TiW3 [Immm]
functional: OFR2
cell volume V: 125.4 Å³
number of formula units Z: 2
volume per atom: 15.67 Å³

Ba2Zn3In4Al [P-4m2]
functional: r2SCAN
cell volume V (10 atoms): 256.6 Å³

Zr2TaTiSi8 [C222]
functional: PBEsol
cell volume V (24 atoms): 362.7 Å³
volume per atom: 15.11 Å³

CO2 [R-3c]
functional: r2SCAN+rVV10
remark: doubtful
cell volume V (hexagonal axes, 72 atoms): 969.2 Å³

Mg2NiCu3 [R-3m]
functional: TM
cell volume V (hexagonal axes, 18 atoms): 242.9 Å³

Ge2As2Te5 [P-3m1]
functional: r2SCAN+D4
cell volume V: 246.8 Å³
number of formula units Z: 1

Cr2HfZrN4 [Cmmm]
functional: PBE
cell volume V (16 atoms): 172.2 Å³

TaC2 [P6/mmm]
functional: rev-vdW-DF2
cell volume V: 27.00 Å³
number of atoms in the cell: 3

AlGaNAs [Pc]
functional: PBE
cell volume V: 287.0 Å³
number of atoms in the cell: 16
volume per atom: 17.94 Å³

zircon (ZrSiO4)
functional: PBE0
cell volume V: 261.1 Å³
number of atoms in the cell: 24

ZrTaBC [Cmcm]
functional: r2SCAN
cell volume V: 196.2 Å³
number of formula units Z: 4
volume per atom: 12.26 Å³

cubic antiperovskite Ni3ZnN
functional: r2SCAN
cell volume V: 51.85 Å³
number of atoms in the cell: 5
volume per atom: 10.37 Å³

In3GaSe5S [P1]
functional: LDA
cell volume V (10 atoms): 233.5 Å³

Al6BAs7 [R3m]
functional: PBEsol
cell volume V (hexagonal axes, Z = 3): 909.2 Å³

Al2InGaN4 [I-4]
functional: r2SCAN
cell volume V: 188.7 Å³
number of atoms in the cell: 16

rutile WO2 [P42/mnm]
functional: PBEsol
cell volume V (Z = 2): 65.06 Å³
volume per atom: 10.84 Å³

InAlTe2 [I-42d]
functional: PBEsol
cell volume V: 508.1 Å³
number of formula units Z: 4
volume per atom: 31.76 Å³

Ra2Sn [Fm-3m]
functional: r2SCAN
cell volume V: 648.5 Å³
number of formula units Z: 4

Ca2Ge [Pnma]
functional: B3LYP
cell volume V (Z = 4): 344.0 Å³

Ti4FeRh [P4/mmm]
functional: MS-PBEl
cell volume V: 88.55 Å³
number of atoms in the cell: 6

Cs3Te2OF10 [I4/mmm]
functional: r2SCAN
cell volume V: 714.6 Å³
number of atoms in the cell: 32

Ti6NbVCo8 [I4/mmm]
functional: PET-OMat-S (machine-learned potential)
cell volume V (Z = 2): 425.8 Å³

W2IrRh [I4/mmm]
functional: r2SCAN+D3(BJ)
cell volume V (8 atoms): 116.8 Å³

CsNa4LiBi2 [P3m1]
functional: MACE-MPA-0 (machine-learned potential)
cell volume V: 293.7 Å³
number of atoms in the cell: 8

L21 YAg2In
functional: r2SCAN
cell volume V (Z = 4): 336.0 Å³
volume per atom: 21.00 Å³

Zn5S3Se2 [C2]
functional: Stillinger-Weber (force field)
cell volume V: 423.9 Å³
number of formula units Z: 2

MgTiIrGa [F-43m]
functional: PBEsol
cell volume V (Z = 4): 235.5 Å³

Pd [Fm-3m]
functional: PW91
cell volume V (4 atoms): 61.36 Å³
volume per atom: 15.34 Å³

Fr2Pa2S5 [Cmce]
functional: r2SCAN+rVV10
cell volume V: 1009 Å³
number of atoms in the cell: 36

Mg4Cd2TeSe5 [P1]
functional: LDA
cell volume V: 325.5 Å³
number of atoms in the cell: 12

GeBi2Se2Te2 [Imm2]
functional: LDA
cell volume V (Z = 2): 411.1 Å³

Hf3Ru4In [C2/m]
functional: r2SCAN
cell volume V (Z = 2): 266.5 Å³